Formula; Space group; Case; measured; Method; Result
orthorhombic calcium peroxide; Cmcm, No. 63; -; CaO2 (tetragonal, I4/mmm): refractive index = 1.895 (at 589 nm); r2SCAN shifted to the HSE06 gap; "refractive index at 589 nm for light polarized along a 1.78; b-axis refractive index at 589 nm 1.62; real part of the refractive index for E ∥ c at 589 nm 1.63"
tetragonal AgHf; P4/nmm, No. 129; (001) slab, 13.1 Å film; -; rev-vdW-DF2; work function φ 4.25 eV
hexagonal SnCdEu; P63mc, No. 186; (0001) slab, top layer Eu, then Sn; -; r2SCAN meta-GGA; work function φ 2.47 eV
tetragonal FeAg2I4; I-42m, No. 121; -; -; r2SCAN+U+rVV10 shifted to the HSE06 gap; "n(0) 2.09; high-frequency dielectric constant 4.39; n(589 nm) 2.19; double refraction at long wavelengths 0.003; double refraction for 589 nm light 0.008; Abbe no. 14"
monoclinic Au2Sr2Sb; C2/m, No. 12; -; -; r2SCAN+rVV10; "optical reflectivity R at 450 nm 46 %; optical reflectivity R at 550 nm 41 %; optical reflectivity R at 633 nm 42 %; optical reflectivity R at 650 nm 42 %"
tetragonal ZnCdEu2; P4/mmm, No. 123; -; -; r2SCAN meta-GGA; "bare intraband plasma frequency ħω_p 3.33 eV; lowest plasmon frequency 8.86 eV; plasmonic figure of merit −ε′/ε″ at 633 nm 0.30; fraction of incident sunlight absorbed by an opaque specimen 41 %; light transmittance τ_v of a 10 nm layer 39 %; width of the hyperbolic region 0.00 eV"
orthorhombic Er2SrO4; Pnma, No. 62; (001) slab, top layer O, then O and Sr; -; r2SCAN meta-GGA; γ_surf 1.12 J m⁻²
Rh; Fm-3m; +2% biaxial strain in the (110) plane, other dimensions held; -; HISS; "DOS within ~0.2 eV of E_F 0.761 states/eV per atom; mean Fermi velocity ⟨v_F⟩ 8.653 10⁵ m/s; E_strain 22.61 meV atom⁻¹; mean in-plane normal stress in the tension-positive convention 12.88 GPa"
monoclinic VTeS2; P2/m, No. 10; -; -; r2SCAN+rVV10; V/N 22.3 Å^3/atom
triclinic Na6PF12; P-1, No. 2; -; -; r2SCAN shifted to the HSE06 gap; "calculated optical absorption onset relative to E_g 0.01 eV; threshold energy for direct absorption of 10 per micrometer 2.38 eV; α at 589 nm (direct transitions only) 0.00 per μm; photovoltaic efficiency limit of a 0.5 μm film from direct optical transitions 14.8 %"
R-3m CuCrO2(1-102) on Fd-3m Si(100); -; -; -; r2SCAN+rVV10 with HSE06 band edges; "barrier height for holes going from the film to the substrate -1.31 eV; barrier height for electrons going from the substrate to the film 0.838 eV"
monoclinic Ta2Zr2C3; C2/m, No. 12; at 4.5 GPa; -; r2SCAN meta-GGA; DOS within ~0.2 eV of E_F 0.276 states/eV per atom
tetragonal ZnNb4B; P4/mcc, No. 124; -; -; r2SCAN meta-GGA; "Re ε_r at 633 nm wavelength 0.48; ε_2 at 633 nm 28"
tetragonal PdK2CsF5; P4/mbm, No. 127; -; -; r2SCAN meta-GGA; "ratio of bulk to shear moduli (K/G) 1.95; v_l 3.60 km s⁻¹; transverse speed of sound 1.99 km s⁻¹; average acoustic velocity 2.21 km s⁻¹; Debye temperature 249 K; minimum phonon thermal conductivity 0.60 W/(m·K)"
orthorhombic MgSrSi2; Pnma, No. 62; -; -; r2SCAN meta-GGA; "elastic modulus c44 38.8 GPa; elastic modulus c55 45.3 GPa; elastic modulus c66 44.7 GPa"
tetragonal HgLiCsTe2; I-4m2, No. 119; nitrogen replacing tellurium (NTe), in the growth that favours it most; -; r2SCAN+rVV10 with HSE06 band edges; "ΔE_f(q = +1) with the Fermi energy at the VBM 4.32 eV; ΔE_f(q = 0) with the Fermi energy at the VBM 4.12 eV; ΔE_f(q = -1) with the Fermi energy at the VBM 5.08 eV"
BaDyCuTe3; Cmcm; -; -; r2SCAN+rVV10; "electron m* (∥ a) 0.28 m_0; electron effective mass along b 0.78 m_0; electron effective mass along [001] 0.80 m_0"
RuPtSb6; C2/m; -; -; r2SCAN+rVV10; calculated E_gap 0.00 eV
Sr3Ag4Au2; C2/m; -; -; r2SCAN meta-GGA; "CIE L* 81; a* -5; CIE b* 2; CIELAB chroma C* 5"
PuSeBr; Pmmn; -; -; r2SCAN+rVV10; "hole eff. mass (b direction) 14 m_0; m*_h,a 28 m_0"
trigonal AlNaP; P-3m1, No. 164; -; -; r2SCAN meta-GGA; net spin moment 0.00 μ_B/atom
orthorhombic Au4SrS3; Ibam, No. 72; -; -; r2SCAN meta-GGA; net spin moment 0.00 μ_B/atom
monoclinic WVBaO6; C2, No. 5; -; -; r2SCAN+U; electron band mass 5.90 m_0
Ni2In-type rubidium sulfide; P63/mmc, No. 194; -; Rb2S (cubic, Fm-3m): formation enthalpy = -361.1 kJ/mol (298 K); r2SCAN meta-GGA; heat of formation -1.16 eV per atom